PET-OMat-S+D3(BJ) (machine-learned potential) gives CdZnNBr [R3m] a volume of the conventional unit cell (hexagonal axes) of 199.5 Å³ and a number of formula units Z of 3.
DFT-LDA predicts that Cd2SnSiBi4 [I-42m] has a unit-cell volume of 545.0 Å³, a number of formula units Z of 2 and a volume per atom of 34.06 Å³.
DFT-LDA predicts that Ti2MnFePd2Al2 [P-4m2] has a cell volume of 103.9 Å³ and a number of formula units Z of 1.
PET-OMat-S (machine-learned potential) predicts that cobalt digermanide [Fm-3m] has a volume of the unit cell of 180.7 Å³ and a number of formula units Z of 4.
r2SCAN meta-GGA gives Sc3S4 [Cmmm] a unit-cell volume of 279.2 Å³ and a number of atoms in the cell of 14.
DFT (PBEsol) gives Sc3NbO [Pm-3m] a volume of the conventional unit cell (5 atoms) of 83.73 Å³.
DFT (PBE) gives RbVCl3 [P63/mmc] a unit-cell volume (Z = 2) of 267.5 Å³ and a volume per atom of 26.75 Å³.
BLYP gives PtPdNi2Si4 [Pm] a unit cell volume of 117.7 Å³ and a number of formula units Z of 1.
PET-OMat-S (machine-learned potential) gives titanium monotelluride [I41md] a conventional cell volume (Z = 4) of 171.3 Å³.
WC gives Ta3Ni [Pm-3n] a volume of the unit cell of 127.7 Å³ and a number of formula units Z of 2.
r²SCAN+rVV10 gives Co5Al6 [Immm] a unit cell volume (Z = 2) of 265.3 Å³ and a volume per atom of 12.06 Å³.
PET-OMat-S (machine-learned potential) predicts that tetragonal molybdenum dioxide has a unit cell volume (Z = 2) of 71.89 Å³.